compound; symmetry; method; result
KGeWO5; C2/c; r²SCAN+U shifted to the HSE06 gap; "refractive index at long wavelengths 2.14; electronic permittivity 4.57; refractive index at 589 nm 1.98; birefringence at long wavelengths 0.345; birefringence at 589 nm 0.660; onset of direct absorption at 1 per μm 1.31 eV"
K₄GaCl₅; I4/m; r²SCAN+rVV10 shifted to the HSE06 gap; "refractive index at long wavelengths 1.69; electronic permittivity 2.84; refractive index at 589 nm 1.72; birefringence at long wavelengths 0.026; birefringence at 589 nm 0.039; Abbe number 24"
C₁₂H₉NO₃; P-1; r²SCAN+rVV10 shifted to the HSE06 gap; "refractive index at long wavelengths 1.95; electronic permittivity 3.81; refractive index at 589 nm 2.09; birefringence at long wavelengths 0.918; birefringence at 589 nm 1.129; onset of direct absorption at 1 per μm 2.53 eV"
C6H10O2S; Pnma; r²SCAN+rVV10 shifted to the HSE06 gap; "refractive index at long wavelengths 1.66; electronic permittivity 2.74; refractive index at 589 nm 1.67; birefringence at long wavelengths 0.081; birefringence at 589 nm 0.092; Abbe number 48"
CsCrVCl₆; P312; r²SCAN+U+rVV10 shifted to the HSE06 gap; "refractive index at long wavelengths 1.79; electronic permittivity 3.22; refractive index at 589 nm 2.48; birefringence at long wavelengths 0.088; birefringence at 589 nm 1.038; onset of direct absorption at 1 per μm 2.02 eV"
Na3Cu3P2; R-3m; r²SCAN shifted to the HSE06 gap; "refractive index at long wavelengths 3.24; electronic permittivity 10.5; refractive index at 589 nm 4.44; birefringence at long wavelengths 0.688; birefringence at 589 nm 1.918; onset of direct absorption at 1 per μm 1.33 eV"
Ca2AsP; P-6m2; r²SCAN+rVV10 shifted to the HSE06 gap; "refractive index at long wavelengths 2.92; electronic permittivity 8.56; refractive index at 589 nm 3.68; birefringence at long wavelengths 1.073; birefringence at 589 nm 2.210; onset of direct absorption at 1 per μm 2.17 eV"
Ba₂La₃Cr₃Ti₂O₁₅; Cmmm; r²SCAN+U shifted to the HSE06 gap; "refractive index at long wavelengths 2.27; electronic permittivity 5.14; refractive index at 589 nm 2.35; birefringence at long wavelengths 0.029; birefringence at 589 nm 0.044; Abbe number 18"
LaAc₄N₅; I4; r²SCAN shifted to the HSE06 gap; "refractive index at long wavelengths 2.74; electronic permittivity 7.48; refractive index at 589 nm 2.85; birefringence at long wavelengths 0.175; birefringence at 589 nm 0.058; onset of direct absorption at 1 per μm 1.11 eV"
C₈H₁₁Cl₂O₂PPd; P-1; r²SCAN+rVV10 shifted to the HSE06 gap; "refractive index at long wavelengths 1.80; electronic permittivity 3.22; refractive index at 589 nm 1.84; birefringence at long wavelengths 0.188; birefringence at 589 nm 0.214; Abbe number 23"
TlHg₂PaCl₆; Fm-3m; r²SCAN+rVV10 shifted to the HSE06 gap; "refractive index at long wavelengths 1.90; electronic permittivity 3.62; refractive index at 589 nm 2.00; onset of direct absorption at 1 per μm 2.35 eV; theoretical onset above band gap 0.00 eV; onset of direct absorption at 10 per μm 4.25 eV"
CaGd2O4; Cmcm; r²SCAN shifted to the HSE06 gap; "refractive index at long wavelengths 1.97; electronic permittivity 3.87; refractive index at 589 nm 2.00; birefringence at long wavelengths 0.072; birefringence at 589 nm 0.080; Abbe number 37"
Ba2PaP3; C2/m; r²SCAN+rVV10 shifted to the HSE06 gap; "refractive index at long wavelengths 3.24; electronic permittivity 10.5; refractive index at 589 nm 3.74; birefringence at long wavelengths 0.123; birefringence at 589 nm 0.397; onset of direct absorption at 1 per μm 1.33 eV"
Li2PbNpSe4; P2/m; r²SCAN shifted to the HSE06 gap; "refractive index at long wavelengths 2.78; electronic permittivity 7.75; refractive index at 589 nm 3.08; birefringence at long wavelengths 0.245; birefringence at 589 nm 0.292; onset of direct absorption at 1 per μm 1.33 eV"
Li₄MnSnW₂O₁₂; P1; r²SCAN+U shifted to the HSE06 gap; "refractive index at long wavelengths 2.26; electronic permittivity 5.10; refractive index at 589 nm 2.38; birefringence at long wavelengths 0.024; birefringence at 589 nm 0.039; Abbe number 13"
Rb4Sm3NpS8; R-3m; r²SCAN+rVV10 shifted to the HSE06 gap; "refractive index at long wavelengths 2.19; electronic permittivity 4.81; refractive index at 589 nm 2.40; birefringence at long wavelengths 0.183; birefringence at 589 nm 0.367; onset of direct absorption at 1 per μm 1.88 eV"